Calculated properties

According to a dielectric-dependent hybrid + SOC, a β-(AlxGa1−x)2O3 (x = 0.125)/β-AlInxGa1−xO3 (x = 0.5) heterostructure grown on β-Ga2O3(−201) has an electron barrier from the first layer into the second of 0.132 eV, a calculated first layer's gap of 5.247 eV and a calculated second layer's gap of 5.128 eV. At the HSE06 + SOC level, a HgxCd1−xS (x = 0.5)/CdS heterostructure grown on InP(001) shows an electron barrier from the first layer into the second of 0.588 eV, a hole barrier from the first layer into the second of 0.343 eV, a calculated first layer's gap of 1.161 eV and a calculated second layer's gap of 2.092 eV. At the HSE06 + SOC level, a Ge/Si1−xGex (x = 0.5625) heterostructure grown on Ge(001) shows an electron barrier from the first layer into the second of -0.274 eV, a hole barrier from the first layer into the second of 0.258 eV, a calculated first layer's gap of 0.716 eV and a calculated second layer's gap of 0.699 eV. At the HSE06 + SOC level, InAs0.9375P0.0625/In0.875Ga0.125As0.5P0.5 on GaSb(001) shows an electron barrier from the first layer into the second of 0.198 eV, a hole barrier from the first layer into the second of 0.041 eV, a calculated first layer's gap of 0.303 eV and a calculated second layer's gap of 0.542 eV. According to HSE06 + SOC, a Si1−xGex (x = 0.375)/Ge heterostructure grown on Si0.5Ge0.5(001) has an electron barrier from the first layer into the second of 0.363 eV, a hole barrier from the first layer into the second of -0.602 eV, a calculated first layer's gap of 0.920 eV and a calculated second layer's gap of 0.681 eV. At the HSE06 + SOC level, a ZnS1−xTex (x = 0.4375)/Hg0.5625Zn0.4375S0.8125Se0.1875 heterostructure grown on GaAs(001) shows an electron barrier from the first layer into the second of -1.476 eV, a hole barrier from the first layer into the second of 0.513 eV, a calculated first layer's gap of 2.200 eV and a calculated second layer's gap of 1.236 eV. At the HSE06 + SOC level, In0.1875Ga0.8125As0.625P0.375/Al0.1875Ga0.8125As on GaAs(001) shows an electron barrier from the first layer into the second of 0.102 eV, a hole barrier from the first layer into the second of -0.029 eV, a calculated first layer's gap of 1.461 eV and a calculated second layer's gap of 1.534 eV. At the HSE06 + SOC level, an InxAl1−xP (x = 0.75)/InxAl1−xAs (x = 0.875) heterostructure grown on InP(001) shows an electron barrier from the first layer into the second of -0.624 eV, a hole barrier from the first layer into the second of -0.535 eV, a calculated first layer's gap of 1.759 eV and a calculated second layer's gap of 0.600 eV. At the HSE06 + SOC level, Zn0.1875Cd0.8125S0.9375Se0.0625/Hg0.5Mg0.5Se on InP(001) shows an electron barrier from the first layer into the second of -0.296 eV, a hole barrier from the first layer into the second of -0.452 eV, a calculated first layer's gap of 2.105 eV and a calculated second layer's gap of 1.357 eV. At the HSE06 + SOC level, an AlAs/Al0.1875Ga0.8125As0.9375Sb0.0625 heterostructure grown on GaAs(001) shows an electron barrier from the first layer into the second of 0.024 eV, a hole barrier from the first layer into the second of -0.594 eV, a calculated first layer's gap of 1.971 eV and a calculated second layer's gap of 1.401 eV. At the HSE06 + SOC level, In0.625Ga0.375P/In0.75Ga0.25P on InP(001) shows an electron barrier from the first layer into the second of -0.060 eV, a hole barrier from the first layer into the second of 0.063 eV, a calculated first layer's gap of 1.334 eV and a calculated second layer's gap of 1.337 eV. At the HSE06 + SOC level, an In0.5625Al0.125Ga0.3125As/In0.4375Al0.5625As0.875Sb0.125 heterostructure grown on InP(001) shows an electron barrier from the first layer into the second of 0.511 eV, a hole barrier from the first layer into the second of 0.0462 eV, a calculated first layer's gap of 0.771 eV and a calculated second layer's gap of 1.33 eV. At the HSE06 + SOC level, AlAs0.75P0.25/In0.3125Ga0.6875P on GaAs(001) shows an electron barrier from the first layer into the second of 0.247 eV, a hole barrier from the first layer into the second of -0.227 eV, a calculated first layer's gap of 1.941 eV and a calculated second layer's gap of 1.960 eV. According to HSE06 + SOC, a Ge/Si1−xGex (x = 0.21875) heterostructure grown on Si0.03125Ge0.96875(001) has an electron barrier from the first layer into the second of -0.589 eV, a hole barrier from the first layer into the second of 0.432 eV, a calculated first layer's gap of 0.714 eV and a calculated second layer's gap of 0.557 eV. At the HSE06 + SOC level, an InxGa1−xAs (x = 0.125)/InxGa1−xP (x = 0.625) heterostructure grown on InP(001) shows an electron barrier from the first layer into the second of 0.299 eV, a hole barrier from the first layer into the second of 0.419 eV, a calculated first layer's gap of 0.616 eV and a calculated second layer's gap of 1.334 eV. According to HSE06 + SOC, a HgxCd1−xSe (x = 0.1875)/ZnTe heterostructure grown on GaSb(001) has an electron barrier from the first layer into the second of 1.57 eV, a hole barrier from the first layer into the second of -0.644 eV, a calculated first layer's gap of 1.04 eV and a calculated second layer's gap of 1.96 eV. According to HSE06 + SOC, a Si0.6875Ge0.1875Sn0.125/Si1−xGex (x = 0.75) heterostructure grown on Si0.5Ge0.5(110) has an electron barrier from the first layer into the second of 0.294 eV, a hole barrier from the first layer into the second of -0.131 eV, a calculated first layer's gap of 0.651 eV and a calculated second layer's gap of 0.815 eV. According to HSE06 + SOC, a MgSe1−xTex (x = 0.625)/ZnTe heterostructure grown on ZnTe(001) has an electron barrier from the first layer into the second of 0.028 eV, a calculated first layer's gap of 2.728 eV and a calculated second layer's gap of 1.989 eV. At the HSE06 + SOC level, GaSb/InAs0.75P0.25 on GaSb(110) shows an electron barrier from the first layer into the second of -0.864 eV, a hole barrier from the first layer into the second of 0.661 eV, a calculated first layer's gap of 0.593 eV and a calculated second layer's gap of 0.391 eV. At the a dielectric-dependent hybrid + SOC level, NaSbO3/PbGeO3 on NaSbO3(001) (remark: this method failed a lab check: barrier for electrons) shows an electron barrier from the first layer into the second of -1.22 eV. According to a dielectric-dependent hybrid + SOC, Sr0.5Pb0.5Zr0.25Ti0.75O3/KNbO3 on SrTiO3(001) (remark: this method failed a lab check: barrier for electrons) has an electron barrier from the first layer into the second of -0.579 eV. According to HSE06 + SOC, a ZnS1−xTex (x = 0.75)/CdS heterostructure grown on CdS(001) has an electron barrier from the first layer into the second of -1.006 eV, a hole barrier from the first layer into the second of 1.297 eV, a calculated first layer's gap of 1.818 eV and a calculated second layer's gap of 2.109 eV. At the a dielectric-dependent hybrid + SOC level, a BaxCa1−xTiO3 (x = 0.5)/La0.5Y0.5Al0.25Sc0.75O3 heterostructure grown on SrTiO3(001) (remark: this method failed a lab check: barrier for electrons) shows an electron barrier from the first layer into the second of 2.874 eV. According to a dielectric-dependent hybrid + SOC, a β-Ga2O3/β-(AlxGa1−x)2O3 (x = 0.625) heterostructure grown on β-Al1.25Ga0.75O3(010) has an electron barrier from the first layer into the second of 1.41 eV, a calculated first layer's gap of 5.26 eV and a calculated second layer's gap of 6.74 eV. According to HSE06 + SOC, a ZnxCd1−xSe (x = 0.375)/Hg0.25Zn0.75S0.0625Se0.9375 heterostructure grown on InP(001) has an electron barrier from the first layer into the second of -0.053 eV, a hole barrier from the first layer into the second of -0.184 eV, a calculated first layer's gap of 1.618 eV and a calculated second layer's gap of 1.381 eV. At the HSE06 + SOC level, a GaAs1−xSbx (x = 0.875)/InAs heterostructure grown on InAs(001) shows an electron barrier from the first layer into the second of -0.731 eV, a hole barrier from the first layer into the second of 0.543 eV, a calculated first layer's gap of 0.487 eV and a calculated second layer's gap of 0.300 eV. According to HSE06 + SOC, an InP/In0.5625Al0.4375As0.9375P0.0625 heterostructure grown on InP(001) has an electron barrier from the first layer into the second of 0.158 eV, a hole barrier from the first layer into the second of -0.201 eV, a calculated first layer's gap of 1.38 eV and a calculated second layer's gap of 1.34 eV. At the HSE06 + SOC level, AlAs0.5625P0.4375/GaP on GaP(001) shows an electron barrier from the first layer into the second of 0.564 eV, a hole barrier from the first layer into the second of -0.151 eV, a calculated first layer's gap of 1.81 eV and a calculated second layer's gap of 2.22 eV. According to HSE06 + SOC, an InxGa1−xAs (x = 0.625)/AlAs1−xSbx (x = 0.875) heterostructure grown on InAs(110) has an electron barrier from the first layer into the second of 1.43 eV, a hole barrier from the first layer into the second of -0.0657 eV, a calculated first layer's gap of 0.121 eV and a calculated second layer's gap of 1.49 eV. According to a dielectric-dependent hybrid + SOC, BaTiO3/BaZr0.5Ti0.5O3 on BaTiO3(001) (remark: this method failed a lab check: barrier for electrons) has an electron barrier from the first layer into the second of 0.488 eV. At the HSE06 + SOC level, an AlAs/AlAs1−xPx (x = 0.3125) heterostructure grown on GaAs(001) shows an electron barrier from the first layer into the second of -0.147 eV, a hole barrier from the first layer into the second of 0.105 eV, a calculated first layer's gap of 1.971 eV and a calculated second layer's gap of 1.930 eV. According to HSE06 + SOC, AlAs0.5Sb0.5/In0.8125Al0.1875As on InP(001) has an electron barrier from the first layer into the second of -0.821 eV, a hole barrier from the first layer into the second of 0.006 eV, a calculated first layer's gap of 1.566 eV and a calculated second layer's gap of 0.751 eV.